{"formula": "SnGeO3", "sg": "P21/c, no. 14", "xc": "rev-vdW-DF2", "volume [Å³ per atom]": 17.5}
{"formula": "antiperovskite Mg3NAs", "sg": "Pm-3m, no. 221", "case": "under 10 GPa pressure", "xc": "PBEsol0", "volume [Å³ per atom]": 13.4}
{"formula": "PdRe2O8", "sg": "P-3, no. 147", "xc": "r2SCAN+rVV10", "volume [Å³ per atom]": 16.0}
{"formula": "In3GaN4", "sg": "P-43m, no. 215", "xc": "rSCAN", "volume [Å³ per atom]": 14.5}
{"formula": "Sc4W2In3C3", "sg": "C2/c", "xc": "r²SCAN", "volume [Å³ per atom]": 16.6}
{"formula": "Ca4RhBi", "sg": "C2/c, no. 15", "xc": "r²SCAN", "volume [Å³ per atom]": 31.1}
{"formula": "CrV3P4", "sg": "Pm, no. 6", "case": "biaxially strained by +1% in the (001) plane", "xc": "HSE", "volume [Å³ per atom]": 12.8}
{"formula": "CsTlO2", "sg": "C2/m, no. 12", "xc": "rMS-RPBEl", "volume [Å³ per atom]": 19.2}